First-principles data

barium manganese zirconium selenide Ba2MnZrSe5 (Cmc2_1, orthorhombic) by r2SCAN+rVV10 -> vibrational entropy S_vib at T = 50 K 55.8 J/(mol K), vibrational entropy S_vib at T = 100 K 148.5 J/(mol K), vibrational entropy S_vib at T = 200 K 281.7 J/(mol K), vibrational entropy S_vib at T = 298 K 366.3 J/(mol K), vibrational entropy S_vib at T = 600 K 520.2 J/(mol K), vibrational entropy S_vib at T = 1000 K 634.5 J/(mol K)
amorphous Y65Zr19Hf10Ta6 oxide by r2SCAN+rVV10 (remark: a learned potential made the glass) -> phonon contribution to the entropy at 300 K 2.51 k_B per atom, vibrational zero-point energy 62.3 meV/atom
intermetallic Ca2Ag3Al (P6_3/mmc, hexagonal) by r²SCAN -> formation energy relative to the convex hull 0.0 meV/atom, cohesive energy of the solid 3.05 eV per atom, electronic density of states at the Fermi level N(EF) 0.41 per eV per atom, bare electronic specific heat coefficient γ 5.82 mJ/(mol K²), mass per unit volume 5.55 g/cm^3
intermetallic Hf2NbAg (P4/mmm, tetragonal) by PBEsol+DMFT -> Sommerfeld coefficient γ 9.492 mJ/(mol K²)
C3 S1 V4 (P6_3/mmc, hexagonal) by r²SCAN -> formation energy relative to the convex hull 114 meV/atom, cohesive energy of the solid 6.23 eV per atom, electronic density of states at the Fermi level N(EF) 0.37 per eV per atom, bare electronic specific heat coefficient γ 7.04 mJ/(mol K²), mass per unit volume 5.62 g/cm^3
intermetallic ScTiRu2 (Fm-3m, cubic) by r²SCAN -> formation energy relative to the convex hull 23 meV/atom, cohesive energy of the solid 6.03 eV per atom, electronic density of states at the Fermi level N(EF) 0.50 per eV per atom, bare electronic specific heat coefficient γ 4.68 mJ/(mol K²), mass per unit volume 8.03 g/cm^3
La1 O6 Sb1 Si1 (P312, trigonal) by r2SCAN, quasi-harmonic to first order, at constant pressure, with the electrons' part, if any -> Cp(300 K) from r2SCAN 159.3 J/(mol K)
intermetallic Ag4Ga2Al (P-1, triclinic) by r²SCAN -> formation energy relative to the convex hull 70 meV/atom, cohesive energy of the solid 2.94 eV per atom, electronic density of states at the Fermi level N(EF) 0.25 per eV per atom, bare electronic specific heat coefficient γ 4.20 mJ/(mol K²), mass per unit volume 8.46 g/cm^3
CoNiInSb (Pmma), +3% biaxial strain in the (100) plane by PBEsol+DMFT -> Sommerfeld coefficient γ 27.492 mJ/(mol K²)
LaZn2Si2 (P4/mmm) by r²SCAN -> formation energy relative to the convex hull 81 meV/atom, cohesive energy of the solid 3.66 eV per atom, electronic density of states at the Fermi level N(EF) 0.28 per eV per atom, bare electronic specific heat coefficient γ 3.30 mJ/(mol K²), mass per unit volume 5.78 g/cm^3
zirconium aluminum silicide Zr3Al3Si2 (P-62m, hexagonal) by r²SCAN -> formation energy relative to the convex hull 71 meV/atom, cohesive energy of the solid 5.33 eV per atom, electronic density of states at the Fermi level N(EF) 0.48 per eV per atom, bare electronic specific heat coefficient γ 9.04 mJ/(mol K²), mass per unit volume 4.80 g/cm^3
intermetallic Sc5Co4Ni (P4/mmm, tetragonal) by PBEsol+DMFT -> Sommerfeld coefficient γ 28.26 mJ/(mol K²)
T′-phase La2CuO4 by a learned potential, quasi-harmonic to first order, at constant pressure, without any electrons' part, on a structure that the potential relaxed and DFT didn't -> Cp at 300 K (MLIP) 149.8 J/(mol K)
VNi5Ir6 (Immm) by r²SCAN -> formation energy relative to the convex hull 83 meV/atom, cohesive energy of the solid 6.00 eV per atom, electronic density of states at the Fermi level N(EF) 0.93 per eV per atom, bare electronic specific heat coefficient γ 26.3 mJ/(mol K²), mass per unit volume 16.43 g/cm^3, heat of formation with spin-orbit effects included -0.123 eV per atom
Sc5Ge2 (C2/c) by r²SCAN -> formation energy relative to the convex hull 59 meV/atom, cohesive energy of the solid 4.63 eV per atom, electronic density of states at the Fermi level N(EF) 0.58 per eV per atom, bare electronic specific heat coefficient γ 9.66 mJ/(mol K²), mass per unit volume 4.03 g/cm^3
CaNiRuO6 (C2) by r2SCAN+U -> vibrational entropy S_vib at T = 50 K 9.9 J/(mol K), vibrational entropy S_vib at T = 100 K 38.7 J/(mol K), vibrational entropy S_vib at T = 200 K 103.5 J/(mol K), vibrational entropy S_vib at T = 298 K 162.9 J/(mol K), vibrational entropy S_vib at T = 600 K 296.1 J/(mol K), vibrational entropy S_vib at T = 1000 K 405.0 J/(mol K)
Cu74Ti26 metallic glass by r²SCAN (remark: a learned potential made the glass; some cells are partly ordered) -> density of states N(EF) 0.68 per eV per atom, unrenormalised electronic heat capacity coefficient 1.9 ×10⁻⁴ k_B/K per atom
scandium ruthenium aluminum germanide Sc3Ru3AlGe2 (P-62m, hexagonal) by r²SCAN -> formation energy relative to the convex hull 0.0 meV/atom, cohesive energy of the solid 5.53 eV per atom, electronic density of states at the Fermi level N(EF) 0.40 per eV per atom, bare electronic specific heat coefficient γ 8.55 mJ/(mol K²), mass per unit volume 7.02 g/cm^3
Ca4GeAs (P4/mmm) by r²SCAN -> formation energy relative to the convex hull 21 meV/atom, cohesive energy of the solid 3.44 eV per atom, electronic density of states at the Fermi level N(EF) 0.43 per eV per atom, bare electronic specific heat coefficient γ 6.06 mJ/(mol K²), mass per unit volume 2.90 g/cm^3
intermetallic Mg4TiAg (P4/mmm, tetragonal) by PBEsol+DMFT -> Sommerfeld coefficient γ 13.194 mJ/(mol K²)
intermetallic TiCo2Zn3 (Cmmm, orthorhombic), constrained to the MnCo2Zn3 lattice by PBEsol+DMFT -> Sommerfeld coefficient γ 19.266 mJ/(mol K²)
monoclinic WP2 by PBEsol -> lowest zone-centre optic mode frequency (negative when imaginary) 139.8 cm-1, mean coefficient of linear thermal expansion at T = 300 K 5.902 10⁻⁶/K, average Grüneisen parameter at 300 K 1.459, Cp at 300 K 65.16 J/(mol K), entropy at 298.15 K 67.89 J/(mol K)
nickel gallium telluride Ni3GaTe2, sheet by PBEsol+DMFT -> Sommerfeld coefficient γ 9.972 mJ/(mol K²)
intermetallic Y2ScFe9 (R-3m, rhombohedral) by r²SCAN -> formation energy relative to the convex hull 70 meV/atom, cohesive energy of the solid 4.50 eV per atom, electronic density of states at the Fermi level N(EF) 0.56 per eV per atom, bare electronic specific heat coefficient γ 15.8 mJ/(mol K²), mass per unit volume 6.55 g/cm^3